Computed values

We ran r2SCAN+rVV10 on Tl3Tb2HoTe6 (C2/m, no. 12) and found that its mean electron mass is 0.56 m_e.

When Li2CdSiS4 (Pmn21) is calculated with r2SCAN, the rms displacement along one axis at 0 K (Li) is 0.092 Å, the rms displacement along one axis at 0 K (Cd) is 0.047 Å, the rms displacement along one axis at 0 K (Si) is 0.049 Å and the rms displacement along one axis at 0 K (S) is 0.055 Å.

When Ti3Co2Au (P4/mmm, no. 123) is calculated with r2SCAN, the states at the Fermi level is 0.72 per eV per atom.

We ran r2SCAN with HSE06 band edges on P vacancy in IrP2 (P21/c) (site 4e at 0.34 0.62 0.13) (remark: further charges may be stable) and found that its transition level above valence band (+1/0) is 0.66 eV, its transition level below conduction band (+1/0) is 0.51 eV, its transition level above valence band (0/-1) is 0.91 eV and its transition level below conduction band (0/-1) is 0.25 eV.

When Sr6Ga2RuO12 (C2/m, no. 12) is calculated with r2SCAN shifted to the HSE06 gap, the refractive index at 589 nm (at 40° from a) is 2.01, the refractive index at 589 nm (perpendicular to the ab plane) is 2.15 and the refractive index at 589 nm (at 39° from b) is 2.76.

When LaMn2 (Fd-3m, no. 227) is calculated with PBEsol (remark: not the ground state), the energy of formation is 0.3 eV/atom.

When Lu3SnC (Pm-3m, no. 221) is calculated with r2SCAN, the field gradient Vzz (Lu) is -57.2 ×10²¹ V/m², the field gradient's asymmetry (Lu) is 0.00, the quadrupole coupling size (Lu) is 4830 MHz, the highest NQR line (Lu) is 1035 MHz, the field gradient Vzz (Sn) is 0.00 ×10²¹ V/m² and the field gradient Vzz (C) is 0.00 ×10²¹ V/m².

When Ir4ZnAl3 (Pmmm, no. 47) is calculated with r2SCAN, the interband ε2 (3 eV) is 12 and the interband ε2 (5 eV) is 7.5.